Computed values

Within PBE, CsOH (space group Cmc21) is found to have an energy of formation of -1.28 eV per atom. Experiment gives CsOH (Cmcm) a formation enthalpy of -417.2 kJ/mol (298 K).
Within PBE, Mo2N4TiZr (space group P4mm, No. 99) (remark: doubtful: it includes the strain energy of another functional's geometry) is found to have an energy of formation of -0.90 eV per atom.
Within HSE06, tetragonal SeTl is found to have an energy of formation of -0.33 eV per atom. In the lab, it shows a formation enthalpy of -61.3 kJ/mol, or -0.318 eV/atom (298 K).
CuEu2Sn2Zn (space group P3m1, No. 156) was studied in r2SCAN, where its energy of formation equals -0.57 eV per atom.
LaSi2Tc4 (space group Cmmm, No. 65) was studied in r2SCAN, where its energy of formation equals -0.54 eV per atom.
Within HSE06, Ca3MgO8Si2 (space group C2/c, No. 15) is found to have an energy of formation of -3.09 eV per atom. Experimentally, Ca3MgO8Si2 (merwinite, P21/c) has a formation enthalpy of -4536.2 kJ/mol (298.15 K).
Within PBE, W5Ti3 (space group R32) (remark: doubtful: it includes the strain energy of another functional's geometry) is found to have an energy of formation of 0.08 eV per atom.
Within r²SCAN+U, spherocobaltite (CCoO3) is found to have an energy of formation of -1.52 eV per atom. When it is measured, the formation enthalpy is -713 kJ/mol (298 K).
Within r²SCAN+D4, P8S19 (space group R3, No. 146) is found to have an energy of formation of -0.03 eV per atom.
Au3GeNa2 (space group R-3m, No. 166) was studied in r2SCAN, where its energy of formation equals -0.32 eV per atom.
N4Nb2RuZr (space group P-6m2, No. 187) was studied in LDA (remark: doubtful: it includes the strain energy of another functional's geometry), where its energy of formation equals -1.08 eV per atom.
beta-FeO4P was studied in r²SCAN+U, where its energy of formation equals -2.16 eV per atom. In experiments on FeO4P (heterosite, Pnma), the formation enthalpy is -299.6 kcal/mol.
ILaLi2Se2 (space group P-3m1, No. 164) was studied in r2SCAN, where its energy of formation equals -1.77 eV per atom.
Within r2SCAN, gamma-CMo (space group P-6m2, No. 187) is found to have an energy of formation of -0.22 eV per atom. In experiments on it, the formation enthalpy is -8.4 kJ/mol (simple hexagonal, 298 K).
Within r2SCAN, Pt5CdAs (space group P4/mmm) is found to have an energy of formation of -0.30 eV per atom.
Co2P (space group Fm-3m) was studied in PBE, where its energy of formation equals -0.52 eV per atom. As measured, Co2P (Pnma) has a formation enthalpy of -196 kJ/mol (298 K).
HfS3Zn (space group Cmc21, No. 36) was studied in r²SCAN+rVV10, where its energy of formation equals -1.36 eV per atom.
Na3O4Ta (space group C2/m, No. 12) was studied in HSE06, where its energy of formation equals -2.36 eV per atom.
MoRe3Te8 (space group Pm, No. 6) was studied in PET-OMat-S (machine-learned potential) (remark: doubtful: it includes the strain energy of another functional's geometry), where its energy of formation equals -0.04 eV per atom.
Within r2SCAN, CdMgPd (space group Pnma, No. 62) is found to have an energy of formation of -0.45 eV per atom.
Ag2BaS4Ti (space group I-42m, No. 121) was studied in r2SCAN, where its energy of formation equals -1.26 eV per atom.
Within r2SCAN, IrZn2 (space group P4/mmm, No. 123) is found to have an energy of formation of -0.27 eV per atom.
AlAsO4 (space group Pnc2, No. 30) was studied in r2SCAN, where its energy of formation equals -2.12 eV per atom. Measurements on AlAsO4 (P3121) find a formation enthalpy of -1431.1 kJ/mol (298.15 K).
Within r2SCAN, AgH2F4 (space group P21/c) is found to have an energy of formation of -1.50 eV per atom.
Within PBEsol, damiaoite (In2Pt) is found to have an energy of formation of -0.48 eV per atom.
C9Na (space group Cmmm, No. 65) was studied in r²SCAN+rVV10, where its energy of formation equals 0.03 eV per atom.
Within r2SCAN, YOsB2 (space group Pnma) is found to have an energy of formation of -0.62 eV per atom.
Heusler LuNi2Sn (space group Fm-3m, No. 225) was studied in r2SCAN, where its energy of formation equals -0.48 eV per atom.
Ca4Mn3O12Pt (space group P21/c, No. 14) was studied in r²SCAN+U, where its energy of formation equals -2.35 eV per atom.
Within r2SCAN, InAlP2 (space group R-3m) is found to have an energy of formation of -0.22 eV per atom.
Within r²SCAN+rVV10, ORaS3W (space group P1, No. 1) is found to have an energy of formation of -1.59 eV per atom.
STe2Y2 (space group R-3m, No. 166) was studied in r²SCAN+rVV10, where its energy of formation equals -1.79 eV per atom.